formula  symmetry  case  method  remark  result
iron disilicide (FeSi$_{2}$)  No. 64  mobile electrons  r²SCAN+SOC  The undoped crystal's own electrons and holes change the coefficient by 10 μV/K or more up to 10¹⁸ per cm³ at 600 K and up to 10¹⁹ at 900 K, and the second set's often at heavier doping and lower temperature too. Those values, of which some even have their sign reversed, hang on the gap, and on giving electrons and holes the same relaxation time. HSE06 gives these bands a gap of 1.60 eV  Seebeck coefficient at 900 K (doping 1e+18 per cm³) 116 μV/K; Seebeck coefficient at 900 K (doping 1e+19 per cm³) -525 μV/K; Seebeck coefficient at 900 K (doping 1e+20 per cm³) -455 μV/K; Seebeck coefficient at 900 K (doping 1e+21 per cm³) -259 μV/K
MgAg$_{7}$Al$_{4}$  No. 164  -  r2SCAN  -  plasma frequency 7.30 eV; rms Fermi velocity 13.1 ×10⁵ m/s; resistivity times mean free path 12.3 ×10⁻¹⁶ Ω m²; lowest plasma frequency 6.88 eV; highest plasma frequency 7.50 eV; resistivity times mean free path along best axis 11.6 ×10⁻¹⁶ Ω m²
ordered W$_{0.5}$Mo$_{0.5}$S$_{2}$  No. 187  -  r²SCAN and r²SCAN+rVV10  -  highest polar longitudinal frequency 473 cm-1
SrCa$_{2}$PuTe$_{4}$  No. 10  -  r²SCAN+rVV10  -  sizes of spin moments (with spin-orbit coupling, Pu) 5.25 μB; net spin moment (with spin-orbit coupling) 5.75 μB per formula unit
Ti$_{2}$NbHfSi$_{4}$  No. 47  -  MACE-MPA-0 (machine-learned potential)  without LO-TO splitting  highest zone-center phonon 372 cm⁻¹
zirconium-silicon glass (66 at.% Zr and 34 at.% Si)  -  -  r2SCAN  a learned potential made the glass  Kubo-Greenwood resistivity at 300 K 202 μΩ cm
Cu2ZrP2  P-3m1  -  r2SCAN  without LO-TO splitting  highest zone-center phonon 351 cm⁻¹
Ca$_{2}$WO$_{5}$  No. 5  -  r2SCAN  signs depend on the cell's orientation  piezoelectric strain coefficient (d34) -1.0 pC/N; piezoelectric strain coefficient (d36) -1.1 pC/N